{"compound": "Mg14GaAl", "space_group": "P-6m2", "method": "DFT-r2SCAN", "bulk modulus [GPa]": 43}
{"compound": "SrCuF₆", "space_group": "P1̄", "method": "DFT-r2SCAN", "bulk modulus [GPa]": 53}
{"compound": "Cs₂LiAl₃F₁₂", "space_group": "R3̄m", "method": "DFT-r2SCAN", "bulk modulus [GPa]": 58}
{"compound": "Sn₂Ge₃C", "space_group": "Imm2", "method": "DFT-HSE06", "bulk modulus [GPa]": 73}
{"compound": "HoRhZn", "space_group": "Pnma", "method": "DFT-r2SCAN", "bulk modulus [GPa]": 114}
{"compound": "Ga₃AlBP₅", "space_group": "R3m", "method": "GFN1-xTB (tight binding)", "bulk modulus [GPa]": 80}
{"compound": "Fe₃Ir", "space_group": "P6₃/mmc", "method": "MACE-MPA-0 (machine-learned potential)", "bulk modulus [GPa]": 68}
{"compound": "TbIrIn5", "space_group": "P4/mmm", "method": "DFT-r2SCAN", "bulk modulus [GPa]": 84}
{"compound": "In5Ga3Te2Se6", "space_group": "Cm", "method": "rVV10", "bulk modulus [GPa]": 27}
{"compound": "Y₃SiN", "space_group": "Cmcm", "method": "DFT-r2SCAN", "bulk modulus [GPa]": 96}
{"compound": "TiSiC₂", "space_group": "P6₃mc", "method": "DFT-PBEsol", "bulk modulus [GPa]": 186}
{"compound": "Sr2F5", "space_group": "Ibam", "method": "DFT-r2SCAN", "bulk modulus [GPa]": 75}
{"compound": "Mg3Cd5Se16", "space_group": "P1", "method": "r2SCAN+rVV10", "bulk modulus [GPa]": 59}
{"compound": "LuLi₄", "space_group": "I4/m", "method": "PET-OMAD-S (machine-learned potential)", "bulk modulus [GPa]": 18}
{"compound": "Pt₂VO₆", "space_group": "C2/m", "method": "r2SCAN+U", "bulk modulus [GPa]": 186}
{"compound": "Sc₃PdGaAl₂Ge₂", "space_group": "Amm2", "method": "DFT-r2SCAN", "bulk modulus [GPa]": 107}
{"compound": "VW₄Mo₄", "space_group": "Fmmm", "method": "DFT-r2SCAN", "bulk modulus [GPa]": 287}
{"compound": "Ca₂Cu₃ZnP₄", "space_group": "P4̄m2", "method": "DFT-r2SCAN", "bulk modulus [GPa]": 94}
{"compound": "Rh₄IrPt₃", "space_group": "C2/m", "method": "DFT-r2SCAN", "bulk modulus [GPa]": 291}
{"compound": "Sc3Co2Ga", "space_group": "P4/mmm", "method": "DFT-r2SCAN", "bulk modulus [GPa]": 95}
{"compound": "TbMg", "space_group": "Pm-3m", "method": "DFT-r2SCAN", "bulk modulus [GPa]": 40}
{"compound": "ScTa4C5", "space_group": "R-3m", "method": "DFT-r2SCAN", "bulk modulus [GPa]": 298}
{"compound": "SrNi₄As₂", "space_group": "R3̄m", "method": "r2SCAN+rVV10", "bulk modulus [GPa]": 117}
{"compound": "Y₂CTe", "space_group": "P6₃/mmc", "method": "DFT-r2SCAN", "bulk modulus [GPa]": 92}
{"compound": "NaCu₃F₇", "space_group": "C2/c", "method": "DFT-r2SCAN", "bulk modulus [GPa]": 71}
{"compound": "LaAg₂AlIn", "space_group": "P4/mmm", "system": "superlattice with a 2 + 2 repeat", "method": "PET-OMat-S (machine-learned potential)", "bulk modulus [GPa]": 66}
{"compound": "CoV₂Se₄", "space_group": "C2/m", "method": "DFT-r2SCAN", "bulk modulus [GPa]": 71}
{"compound": "InGeAsSe", "space_group": "R3m", "method": "r2SCAN+rVV10", "bulk modulus [GPa]": 32}
{"compound": "MnPt₂Al₄", "space_group": "R3̄m", "method": "DFT-r2SCAN", "bulk modulus [GPa]": 150}
{"compound": "Fe₅MnCoNi₅", "space_group": "Cm", "method": "MEAM (force field)", "bulk modulus [GPa]": 178}
{"compound": "AgZnPS₄", "space_group": "I4̄", "method": "DFT-PBEsol", "bulk modulus [GPa]": 41}
{"compound": "C12H8N4O", "space_group": "Fdd2", "method": "r2SCAN+rVV10", "bulk modulus [GPa]": 12}